Calculated properties

| formula | symmetry | system | method | result |
|---|---|---|---|---|
| In3Ni2Sr2 | C2/m, #12 | - | r2SCAN | 46 component of the elastic stiffness tensor in Voigt notation 0.4 GPa |
| C2N3Ti8 | C2/m, #12 | (001) biaxial strain, ε = -0.75% | GFN1-xTB (tight binding) | elastic strain energy 1.114 meV/atom; avg. in-plane stress (+ = tension) -2.626 GPa |
| lautarite Ca(IO3)2 | P21/c | - | HSE06 | calculated minimum direct band gap 5.13 eV; calculated band gap in the presence of spin-orbit coupling 5.02 eV; calculated SOC-corrected minimum direct gap 5.07 eV |
| Ag6Sn | R-3m, #166 | - | r2SCAN | ε2^inter(0.5 eV) 37; ε2^inter(0.75 eV) 46; ε2^inter(1 eV) 26; ε2^inter(1.25 eV) 13; ε2^inter(1.5 eV) 15; ε2^inter(2 eV) 11 |
| AuAg2Te2 | C2/m | +2.4% biaxial strain in the (010) plane | WC | density of states within about 0.2 eV of the Fermi energy 0.288 states/eV per atom |
| LiGeNO | R3m | - | PET-OMat-S (machine-learned potential) | frequency of the lowest Γ-point optical mode (negative values denote imaginary frequencies) 190.3 cm-1; directionally averaged lattice thermal conductivity κL at 300 K 56.62 W/m-K; lattice contribution to the thermal conductivity normal to the c axis at 300 K 75.97 W/m-K; c-axis lattice thermal conductivity at 300 K 17.93 W/m-K; mean phonon thermal conductivity κph at 300 K, excluding phonon-isotope scattering 64.45 W/m-K |
| Br4FeKLi | I-4, #82 | - | r2SCAN+U+rVV10 | E_above_hull 97 meV/atom; density 3.14 g cm⁻³ |
| Ba2F6Mg | P-3m1, #164 | - | WC | heat of formation -3.7 eV atom⁻¹ |